Calculated properties

## simple cubic Bi [Pm-3m]
r2SCAN+rVV10 results
energy above the convex hull: 48 meV per atom
cohesion energy: 2.50 eV per atom
calculated density: 10.2 g/cm3
ΔHf (incl. SOC): 0.101 eV per atom
experimental value: Bi (R-3m): cohesive energy 2.15 eV per atom (0 K); Bi (rhombohedral, R-3m): density 9.78 g/cm³ (293 K)

## rhombohedral Rb₂U₃ZrO₁₂ [R-3m]
r2SCAN meta-GGA results
energy above the convex hull: 44 meV per atom
cohesion energy: 6.38 eV per atom
calculated density: 5.79 g/cm3
ΔHf (incl. SOC): -3.216 eV per atom

## monoclinic C₆H₄PbS₂ [P2₁/c]
r2SCAN+rVV10 results
energy above the convex hull: 177 meV per atom
cohesion energy: 5.01 eV per atom
calculated density: 3.45 g/cm3
ΔHf (incl. SOC): -0.008 eV per atom

## rhombohedral MgPdO₃ [R3c]
r2SCAN meta-GGA results
energy above the convex hull: 33 meV per atom
cohesion energy: 4.35 eV per atom
calculated density: 5.74 g/cm3

## C15H9ClO2 [P-1]
r2SCAN+rVV10 results
energy above the convex hull: 222 meV per atom
cohesion energy: 5.45 eV per atom
calculated density: 1.53 g/cm3

## orthorhombic RbBaCrO₄ [Pnma]
r2SCAN+U results
energy above the convex hull: 0.0 meV per atom
calculated density: 4.66 g/cm3

## monoclinic Rb₃Ce₂UTe₆ [C2/m]
r2SCAN+rVV10 results
energy above the convex hull: 0.0 meV per atom
cohesion energy: 4.21 eV per atom
calculated density: 5.39 g/cm3

## triclinic C₄H₉NOS₂ [P-1]
r2SCAN+rVV10 results
energy above the convex hull: 254 meV per atom
cohesion energy: 3.98 eV per atom
calculated density: 1.53 g/cm3

## TlHoSiS4 [P21/m]
r2SCAN+rVV10 results
remark: 4f levels left out
energy above the convex hull: 0.0 meV per atom
calculated density: 5.24 g/cm3
ΔHf (incl. SOC): -1.336 eV per atom

## NaNbO₃ (phase Q)
r2SCAN meta-GGA results
energy above the convex hull: 0.0 meV per atom
cohesion energy: 5.95 eV per atom
calculated density: 4.58 g/cm3
experimental value: NaNbO3 (orthorhombic, Pbcm): density 4.55 g/cm³

## triclinic V₄O₃F₉ [P1]
r2SCAN+U results
energy above the convex hull: 3 meV per atom
calculated density: 3.50 g/cm3

## monoclinic K₂InP₂S₇ [C2/m]
r2SCAN+rVV10 results
energy above the convex hull: 0.0 meV per atom
cohesion energy: 3.60 eV per atom
calculated density: 2.62 g/cm3

## trigonal TlPbCeCl₆ [P-31c]
r2SCAN+U results
energy above the convex hull: 51 meV per atom
calculated density: 4.01 g/cm3

## C18H24CuN2O12 [P-1]
r2SCAN+rVV10 results
energy above the convex hull: 158 meV per atom
cohesion energy: 4.79 eV per atom
calculated density: 1.75 g/cm3

## monoclinic BiBrCl₂ [Cm]
r2SCAN+rVV10 results
energy above the convex hull: 23 meV per atom
cohesion energy: 2.73 eV per atom
calculated density: 4.58 g/cm3
ΔHf (incl. SOC): -0.964 eV per atom

## monoclinic LiPrO₂ [P2₁/c]
r2SCAN meta-GGA results
remark: 4f levels left out
energy above the convex hull: 0.0 meV per atom
calculated density: 5.87 g/cm3

## cubic Fr₂MnFe(CN)₆ [Fm-3m]
r2SCAN meta-GGA results
energy above the convex hull: 0.0 meV per atom
calculated density: 4.08 g/cm3
ΔHf (incl. SOC): -0.264 eV per atom

## C14H20N2NiO8S2 [P-1]
r2SCAN+rVV10 results
energy above the convex hull: 162 meV per atom
cohesion energy: 4.68 eV per atom
calculated density: 1.81 g/cm3

## tetragonal Co₂IrO₆ [P4₂/mnm]
r2SCAN+U results
energy above the convex hull: 7 meV per atom
calculated density: 8.05 g/cm3
ΔHf (incl. SOC): -1.049 eV per atom

## monoclinic TlSmW₂O₈ [C2/c]
r2SCAN meta-GGA results
remark: 4f levels left out
energy above the convex hull: 0.0 meV per atom
calculated density: 8.57 g/cm3
ΔHf (incl. SOC): -2.549 eV per atom

## monoclinic Tl₂Ce₂PaS₆ [C2/m]
r2SCAN+rVV10 results
energy above the convex hull: 71 meV per atom
cohesion energy: 5.22 eV per atom
calculated density: 5.59 g/cm3
ΔHf (incl. SOC): -1.684 eV per atom

## trigonal Cs₃BiU₂Se₉ [P-3m1]
r2SCAN+rVV10 results
energy above the convex hull: 90 meV per atom
cohesion energy: 3.90 eV per atom
calculated density: 6.07 g/cm3
ΔHf (incl. SOC): -1.150 eV per atom

## monoclinic Rb₂SnH₄ [P2₁/m]
r2SCAN meta-GGA results
energy above the convex hull: 30 meV per atom
cohesion energy: 2.17 eV per atom
calculated density: 3.07 g/cm3
ΔHf (incl. SOC): -0.157 eV per atom

## C3H7NO5 [P21/c]
r2SCAN+rVV10 results
energy above the convex hull: 92 meV per atom
cohesion energy: 4.50 eV per atom
calculated density: 1.75 g/cm3

## monoclinic Na₂Tl₃Br₅ [C2/m]
r2SCAN+rVV10 results
energy above the convex hull: 33 meV per atom
cohesion energy: 2.93 eV per atom
calculated density: 5.59 g/cm3
ΔHf (incl. SOC): -1.208 eV per atom

## LuYO3 [Pnma]
r2SCAN meta-GGA results
energy above the convex hull: 74 meV per atom
cohesion energy: 7.19 eV per atom
calculated density: 7.69 g/cm3

## monoclinic KAuAsS₃ [C2/m]
r2SCAN+rVV10 results
energy above the convex hull: 31 meV per atom
cohesion energy: 3.36 eV per atom
calculated density: 4.46 g/cm3
ΔHf (incl. SOC): -0.515 eV per atom

## orthorhombic Cs₅SiP₃ [Pnma]
r2SCAN+rVV10 results
energy above the convex hull: 0.0 meV per atom
cohesion energy: 2.73 eV per atom
calculated density: 4.05 g/cm3

## triclinic Mg(BC₄N₄)₂·6H₂O [P-1]
r2SCAN+rVV10 results
energy above the convex hull: 357 meV per atom
cohesion energy: 4.80 eV per atom
calculated density: 1.40 g/cm3

## orthorhombic Ba₂As [Cmc2₁]
r2SCAN+rVV10 results
energy above the convex hull: 50 meV per atom
cohesion energy: 3.60 eV per atom
calculated density: 4.71 g/cm3

## monoclinic K₃InPa₂Te₆ [C2/m]
r2SCAN+rVV10 results
energy above the convex hull: 42 meV per atom
cohesion energy: 3.93 eV per atom
calculated density: 5.43 g/cm3
ΔHf (incl. SOC): -1.075 eV per atom

## monoclinic Na₃FeB₄O₉ [P2₁/m]
r2SCAN+U results
energy above the convex hull: 0.0 meV per atom
calculated density: 2.82 g/cm3